{"formula": "Na2As2SeS3", "sg": "P1", "xc": "r²SCAN+rVV10", "cell volume V [Å³]": 188.6, "number of formula units Z": 1, "volume per atom [Å³]": 23.58}
{"formula": "Pb3SiGe8", "sg": "P1", "xc": "PET-OMat-S (machine-learned potential)", "cell volume V [Å³]": 335.4, "number of atoms in the cell": 12}
{"formula": "Nb2WCN2", "sg": "Pm", "xc": "PBEsol", "cell volume V (6 atoms) [Å³]": 66.94}
{"formula": "BaIrPdO6", "sg": "P312", "xc": "MACE-MPA-0 (machine-learned potential)", "cell volume V [Å³]": 142.5, "number of formula units Z": 1}
{"formula": "MnU4N8", "sg": "I4/mmm", "xc": "r2SCAN", "cell volume V (26 atoms) [Å³]": 315.4, "volume per atom [Å³]": 12.13}
{"formula": "K2Na3B3", "sg": "Cmce", "xc": "r2SCAN", "cell volume V (128 atoms) [Å³]": 4210}
{"formula": "Cr4In", "sg": "I4/m", "xc": "HSE06", "cell volume V (Z = 2) [Å³]": 129.0}
{"formula": "calomel (mercury(I) chloride)", "xc": "r²SCAN+rVV10", "cell volume V [Å³]": 216.3, "number of atoms in the cell": 8}
{"formula": "CoIr2NiSi4", "sg": "Pm", "xc": "PBE", "cell volume V [Å³]": 107.1, "number of atoms in the cell": 8, "volume per atom [Å³]": 13.39}
{"formula": "Hf5ZrSe3", "sg": "R3", "xc": "LDA", "cell volume V (hexagonal axes) [Å³]": 542.7, "number of formula units Z": 3}
{"formula": "Sn2SeTe", "sg": "R-3m", "xc": "PBE", "cell volume V (hexagonal axes, 12 atoms) [Å³]": 368.3, "volume per atom [Å³]": 30.69}
{"formula": "NaGaGeSeS3", "sg": "P1", "xc": "PBEsol", "cell volume V (Z = 1) [Å³]": 172.8, "volume per atom [Å³]": 24.68}
{"formula": "PbNbO3", "sg": "Pm-3m", "xc": "PBEsol", "cell volume V [Å³]": 65.88, "number of atoms in the cell": 5}
{"formula": "Ti3GeCN", "sg": "P-3m1", "xc": "r2SCAN", "cell volume V (Z = 2) [Å³]": 143.2, "volume per atom [Å³]": 11.93}
{"formula": "LaZn2GeC", "sg": "Cmcm", "xc": "r2SCAN", "cell volume V [Å³]": 350.6, "number of formula units Z": 4, "volume per atom [Å³]": 17.53}
{"formula": "calcite-type manganese(II) carbonate", "xc": "r²SCAN+U", "cell volume V (hexagonal axes) [Å³]": 310.2, "number of atoms in the cell": 30}
{"formula": "CsRb2Ir3O6", "sg": "Cm", "xc": "MACE-MPA-0 (machine-learned potential)", "cell volume V [Å³]": 367.0, "number of formula units Z": 2}
{"formula": "KNa4Br5", "sg": "Immm", "xc": "PBEsol", "cell volume V [Å³]": 558.5, "number of atoms in the cell": 20}
{"formula": "AcTc2Si2", "sg": "I4/mmm", "xc": "PBE", "cell volume V [Å³]": 195.2, "number of formula units Z": 2}
{"formula": "V4O9", "sg": "Pnma", "xc": "r²SCAN+U", "cell volume V [Å³]": 604.2, "number of atoms in the cell": 52}
{"formula": "Ir11Pt2HgSn12Bi2", "sg": "R-3m", "xc": "r2SCAN", "cell volume V (hexagonal axes) [Å³]": 1733, "number of atoms in the cell": 84, "volume per atom [Å³]": 20.63}
{"formula": "ZrBiSe", "sg": "Immm", "xc": "MS-PBEl", "cell volume V (Z = 4) [Å³]": 298.9, "volume per atom [Å³]": 24.90}
{"formula": "Sr2CaSnSe4", "sg": "P2/m", "xc": "PBEsol", "cell volume V [Å³]": 224.0, "number of atoms in the cell": 8}
{"formula": "CdHgTe2", "sg": "P3m1", "xc": "PW91", "cell volume V [Å³]": 148.2, "number of atoms in the cell": 4, "volume per atom [Å³]": 37.05}
{"formula": "Hf2ONCl2", "sg": "R3m", "xc": "r2SCAN", "cell volume V (hexagonal axes) [Å³]": 317.5, "number of formula units Z": 3}
{"formula": "Hg4Br5ClI2", "sg": "Fmm2", "xc": "HSE06+D3(BJ)", "cell volume V [Å³]": 1589, "number of atoms in the cell": 48, "volume per atom [Å³]": 33.10}
{"formula": "Ga3Al2AsSb4", "sg": "Cm", "xc": "PET-OMat-S (machine-learned potential)", "cell volume V [Å³]": 574.1, "number of atoms in the cell": 20}
{"formula": "Y2LiSb4", "sg": "P-4m2", "xc": "r2SCAN", "cell volume V [Å³]": 180.3, "number of atoms in the cell": 7}
{"formula": "Ba2LaNi3O7", "sg": "Pmmm", "xc": "r2SCAN", "cell volume V (13 atoms) [Å³]": 178.2}
{"formula": "iron(III) oxide", "sg": "C2/m", "xc": "PBE", "cell volume V [Å³]": 219.4, "number of atoms in the cell": 20}
{"formula": "Mo2GeN", "sg": "P63/mmc", "xc": "r2SCAN", "cell volume V (Z = 2) [Å³]": 101.8, "volume per atom [Å³]": 12.72}
{"formula": "W4B", "sg": "I-4m2", "xc": "r2SCAN", "cell volume V [Å³]": 547.6, "number of atoms in the cell": 40}